DFT results

[r2SCAN with HSE06 band edges] spinel tin(IV) nitride, point defect Ga(Sn), 8a site (0.12, 0.12, 0.12), in equilibrium with the host's decomposition products: formation energy with Fermi level at valence band top (charge +2) = 1.84 eV, formation energy with Fermi level at valence band top (charge +1) = 2.53 eV, formation energy with Fermi level at valence band top (charge -1) = 2.85 eV
[DFT (r2SCAN)] CuGaAl2 (#123): plasma frequency = 9.84 eV, rms Fermi velocity = 13.9 ×10⁵ m/s, resistivity times mean free path = 7.40 ×10⁻¹⁶ Ω m², lowest plasma frequency = 8.82 eV, highest plasma frequency = 10.32 eV, resistivity times mean free path along best axis = 6.84 ×10⁻¹⁶ Ω m²
[DFT (r2SCAN)] Mg5AuGa4 (#123): states at the Fermi level per eV per atom of its element (Au 5d) = 0.049, states at the Fermi level per eV per atom of its element (Ga 4s) = 0.11, states at the Fermi level per eV per atom of its element (Ga 4p) = 0.44
[DFT-PBEsol] ordered Ga0.25Al0.75P0.75As0.25 (#6): lowest optical phonon at the zone centre (negative if imaginary) = 74.87 cm⁻¹
[DFT (r2SCAN)] ordered Mg0.5Zn0.5InF3 (#225): lowest optical phonon at the zone centre (negative if imaginary) = 34.49 cm⁻¹, mean electronic relative permittivity = 3.656, long-wavelength refractive index (mean over directions) = 1.912, birefringence (extraordinary less ordinary index) = 0.000
[DFT (r2SCAN)] Y3Mg3PdCuAu (#174): nearest neighbours (Mg–Cu) = 2.69 Å, nearest neighbours (Mg–Au) = 2.94 Å, nearest neighbours (Mg–Pd) = 2.96 Å, nearest neighbours (Y–Pd) = 2.99 Å
[DFT (r2SCAN)] Pb3Zn3V2PoO14 (P321): mean Bader charge (Pb) = 1.49 e, mean Bader charge (Zn) = 1.37 e, mean Bader charge (V) = 2.23 e, mean Bader charge (Po) = 3.00 e, mean Bader charge (O) = -1.15 e
[DFT (r2SCAN)] LaCo2Al10 (#63): absorption of a small sphere in water (400 to 700 nm) = 9.6 μm²/μm³, absorption of a small sphere in water (700 to 1350 nm) = 3.3 μm²/μm³